We ran r2SCAN+SOC on electrons in NiGeS3 [C2/m] (remark: The undoped crystal's own electrons and holes change the coefficient by 10 μV/K or more up to 10¹⁸ per cm³ at 900 K, and the second set's often at heavier doping and lower temperature too. Those values hang on the gap, and on giving electrons and holes the same relaxation time. r2SCAN usually makes a gap too narrow) and found that its Seebeck coefficient at 300 K (doping 1e+18 per cm³) is -532 μV/K, its Seebeck coefficient at 300 K (doping 1e+19 per cm³) is -336 μV/K, its Seebeck coefficient at 300 K (doping 1e+20 per cm³) is -159 μV/K and its Seebeck coefficient at 300 K (doping 1e+21 per cm³) is -70 μV/K.
When mobile holes (h⁺) in monoclinic CaGaTaO5 [C2/c, monoclinic] is calculated with r2SCAN+SOC, the Seebeck coefficient at 300 K (doping 1e+18 per cm³) is 696 μV/K, the Seebeck coefficient at 300 K (doping 1e+19 per cm³) is 498 μV/K, the Seebeck coefficient at 300 K (doping 1e+20 per cm³) is 302 μV/K and the Seebeck coefficient at 300 K (doping 1e+21 per cm³) is 126 μV/K.